Computed values

When Sr2LaF8 (space group Immm) is calculated with r2SCAN shifted to the HSE06 gap, the theoretical onset above band gap is 0.06 eV, the onset of direct absorption at 10 per μm is 2.53 eV, the direct absorption at 589 nm is 0.00 per μm and the efficiency of an ideal solar cell 0.5 μm thick by direct absorption is 11.7 %. When Na3Tl3FeO8 (space group C2/m, monoclinic) is calculated with r2SCAN shifted to the HSE06 gap, the theoretical onset above band gap is 0.85 eV, the onset of direct absorption at 10 per μm is 3.49 eV, the direct absorption at 589 nm is 0.00 per μm and the efficiency of an ideal solar cell 0.5 μm thick by direct absorption is 4.9 %. We ran r2SCAN shifted to the HSE06 gap on CuPt2S4 (space group P2/m, monoclinic) and found that its theoretical onset above band gap is 0.51 eV, its onset of direct absorption at 10 per μm is 1.67 eV, its direct absorption at 589 nm is 37 per μm and its efficiency of an ideal solar cell 0.5 μm thick by direct absorption is 17.8 %. We ran r2SCAN shifted to the HSE06 gap on LiAm3TaO6 (space group R-3c, rhombohedral) and found that its theoretical onset above band gap is 0.08 eV, its onset of direct absorption at 10 per μm is 1.65 eV, its direct absorption at 589 nm is 36 per μm and its efficiency of an ideal solar cell 0.5 μm thick by direct absorption is 30.1 %. We ran r2SCAN+rVV10 shifted to the HSE06 gap on CsCuNpTe3 (space group Cmcm, orthorhombic) and found that its theoretical onset above band gap is 0.24 eV, its onset of direct absorption at 10 per μm is 1.79 eV, its direct absorption at 589 nm is 22 per μm and its efficiency of an ideal solar cell 0.5 μm thick by direct absorption is 25.7 %. We ran r2SCAN+rVV10 shifted to the HSE06 gap on Li2MgHgI6 (space group R3) and found that its theoretical onset above band gap is 0.12 eV, its onset of direct absorption at 10 per μm is 3.23 eV, its direct absorption at 589 nm is 0.00 per μm and its efficiency of an ideal solar cell 0.5 μm thick by direct absorption is 6.4 %. When RbPbAuS2 (space group Cmme) is calculated with r2SCAN+rVV10 shifted to the HSE06 gap, the theoretical onset above band gap is 0.59 eV, the onset of direct absorption at 10 per μm is 2.89 eV, the direct absorption at 589 nm is 0.64 per μm and the efficiency of an ideal solar cell 0.5 μm thick by direct absorption is 10.9 %. We ran r2SCAN shifted to the HSE06 gap+SOC on KRhTe2 (space group R-3m, rhombohedral) and found that its theoretical onset above band gap is 0.54 eV, its onset of direct absorption at 10 per μm is 1.54 eV, its direct absorption at 589 nm is 50 per μm and its efficiency of an ideal solar cell 0.5 μm thick by direct absorption is 14.3 %. We ran r2SCAN+rVV10 shifted to the HSE06 gap on LaCuSe2 (space group P21/c) and found that its theoretical onset above band gap is 0.04 eV, its onset of direct absorption at 10 per μm is 2.25 eV, its direct absorption at 589 nm is 7.1 per μm and its efficiency of an ideal solar cell 0.5 μm thick by direct absorption is 18.2 %. When Cs2KPb2Cl7 (space group I4/mmm) is calculated with r2SCAN shifted to the HSE06 gap+SOC, the theoretical onset above band gap is 0.00 eV, the onset of direct absorption at 10 per μm is 3.51 eV, the direct absorption at 589 nm is 0.00 per μm and the efficiency of an ideal solar cell 0.5 μm thick by direct absorption is 18.0 %. When KBiGeS3 (space group P2_1/m, monoclinic) is calculated with r2SCAN+rVV10 shifted to the HSE06 gap, the theoretical onset above band gap is 0.23 eV, the onset of direct absorption at 10 per μm is 1.95 eV and the efficiency of an ideal solar cell 0.5 μm thick by direct absorption is 22.8 %. When CsPbI2Br (space group I4/mcm, tetragonal) is calculated with r2SCAN shifted to the HSE06 gap+SOC, the theoretical onset above band gap is 0.17 eV, the onset of direct absorption at 10 per μm is 2.19 eV, the direct absorption at 589 nm is 8.8 per μm and the efficiency of an ideal solar cell 0.5 μm thick by direct absorption is 25.2 %. We ran r2SCAN+rVV10 shifted to the HSE06 gap on CsGeP (space group P6_3mc, hexagonal) and found that its theoretical onset above band gap is 0.39 eV, its onset of direct absorption at 10 per μm is 2.25 eV, its direct absorption at 589 nm is 7.4 per μm and its efficiency of an ideal solar cell 0.5 μm thick by direct absorption is 17.8 %. We ran r2SCAN+rVV10 shifted to the HSE06 gap on Zn5Te4S (space group Imm2) and found that its theoretical onset above band gap is 0.29 eV, its onset of direct absorption at 10 per μm is 3.37 eV, its direct absorption at 589 nm is 0.51 per μm and its efficiency of an ideal solar cell 0.5 μm thick by direct absorption is 16.9 %. When CaAg2HgBr6 (space group R3, rhombohedral) is calculated with r2SCAN+rVV10 shifted to the HSE06 gap, the theoretical onset above band gap is 0.46 eV, the onset of direct absorption at 10 per μm is 3.37 eV, the direct absorption at 589 nm is 0.00 per μm and the efficiency of an ideal solar cell 0.5 μm thick by direct absorption is 11.1 %. We ran r2SCAN shifted to the HSE06 gap on CaHoCuS3 (space group Cmcm, orthorhombic) (remark: 4f levels left out) and found that its theoretical onset above band gap is 0.72 eV, its onset of direct absorption at 10 per μm is 3.99 eV, its direct absorption at 589 nm is 0.00 per μm and its efficiency of an ideal solar cell 0.5 μm thick by direct absorption is 6.1 %.